DFT results

[r²SCAN] Ag₂ZnF₆ (P2₁/c): net magnetic moment = 0.0 μB/atom
[r2SCAN+rVV10] body-centered tetragonal In(001)/NaCl-type LaBi(100): work of separation = 0.890 J/m², shortest distance across = 3.53 Å, contact potential = 0.271 eV
[r²SCAN] rock salt ScSb: resistivity rise at 300 K = 0.37 % per K, resistivity at 77 K = 2.2 μΩ cm, resistivity of 8nm wire along best of three axes at 300 K = 64 μΩ cm, current weighted mean free path at 300 K = 31 nm, Drude lifetime at 300 K = 42 fs, electronic thermal conductivity by Wiedemann Franz at 300 K = 44 W/(m K)
[HSE06] cubic Y2O3 (Ia-3), F on O's site next to interstitial H (remark: shallow levels aren't counted): highest stable charge = 2 e, lowest stable charge = -2 e
[r²SCAN] Ni14AlSb (P4/mmm): field gradient Vzz (Al) = -0.31 ×10²¹ V/m², field gradient's asymmetry (Al) = 0.00, quadrupole coupling size (Al) = 1.11 MHz, highest NQR line (Al) = 0.334 MHz, field gradient Vzz (Sb) = 2.33 ×10²¹ V/m², field gradient's asymmetry (Sb) = 0.00
[r2SCAN+D3(BJ)] Mg₂AsPSe₆ (R3): formation energy = -0.7 eV/atom
[r2SCAN+rVV10 with HSE06 band edges] ReI₃ (P2₁/m), point defect Se_I, 2e site (0.46, 0.25, 0.56), in equilibrium with the decomposition products of the host: formation energy with Fermi level at valence band top (charge 0) = 1.78 eV, formation energy with Fermi level at valence band top (charge -1) = 2.73 eV
[r²SCAN] NaY(BH₄)₄ (C222₁): energy above hull = 14 meV/atom, cohesive energy = 3.39 eV/atom, density = 1.20 g/cm³
[r2SCAN+rVV10] Cm(NO3)(OH)2 (P21): largest spin moment within a sphere = 6.48 μB, best other order less best altermagnet = -0.6 meV per magnetic atom
[r²SCAN] Ti₄Ge₃Si (P2₁/m): formation energy = -0.7 eV/atom
[r2SCAN+rVV10] CaAgCl₃ (C2/m): calculated band gap = 3.6 eV
[PBEsol] K₂PdF₃Br (Amm2) (remark: without LO-TO splitting): highest zone-center phonon frequency = 513 cm-1
[r²SCAN] Ti₃IrGa₂ (C2/c): colour CIELAB (L*) = 79, colour CIELAB (a*) = 0.00, colour CIELAB (b*) = 3, colour CIELAB (C*) = 3
[r²SCAN] Pm3SmO6 (R-3): volume = 17 Å³/atom
[r2SCAN+U] CoSn₃(PO₄)₄ (Pm): net magnetic moment = 0.0 μB/atom
[PBEsol] BaLaPSe (R3m) (remark: without LO-TO splitting): highest zone-center phonon frequency = 230 cm-1